AuSb3O6 (space group P2/m) by SevenNet-l3i5+D3(BJ) (machine-learned potential) => unit cell volume (10 atoms) 151.1 Å³
In2Al3AsBi4 (space group R3m) by optB88-vdW => unit-cell volume (hexagonal axes) 1022 Å³, number of formula units Z 3
VNi (space group P4/mmm, tetragonal) by PBEsol => conventional cell volume 22.85 Å³, number of formula units Z 1, volume per atom 11.42 Å³
Ta$_2$Mo$_4$B$_3$C (space group Amm2, orthorhombic) by r²SCAN => volume of the unit cell 232.4 Å³, number of formula units Z 2
SrHN (space group I4mm, tetragonal) by SCAN => unit cell volume 85.82 Å³, number of atoms in the cell 6
Co$_3$Sn$_2$S$_2$ (space group R-3m, rhombohedral) by r²SCAN => cell volume (hexagonal axes) 324.0 Å³, number of atoms in the cell 21
CsRb$_2$GaF$_6$ (space group P-1, triclinic) by PBEsol => volume of the unit cell 192.4 Å³, number of atoms in the cell 10
Cs$_2$Cu$_2$ZrTe$_4$ (space group C222, orthorhombic) by r2SCAN+rVV10 => conventional cell volume 595.6 Å³, number of formula units Z 2
Cu$_3$Te$_2$ (space group P4mm, tetragonal) by r²SCAN => cell volume 98.08 Å³, number of atoms in the cell 5
Mg$_4$In (space group I4/m, tetragonal) by r²SCAN => unit cell volume (10 atoms) 224.6 Å³
chalcopyrite CuAlTe$_2$ by r2SCAN+rVV10 => volume of the conventional unit cell (16 atoms) 432.3 Å³
MgNiIrSn (space group I-4m2, tetragonal) by r²SCAN => unit cell volume (Z = 2) 121.3 Å³